Simulation summary

Within r2SCAN meta-GGA, FeCr3S6 (space group I41/amd) is found to have a conventional cell volume of 1464 Å³, a number of atoms in the cell of 80 and a volume per atom of 18.30 Å³. Within r2SCAN+rVV10, Cs3Te22 (space group I4/m) is found to have a conventional cell volume (50 atoms) of 1870 Å³.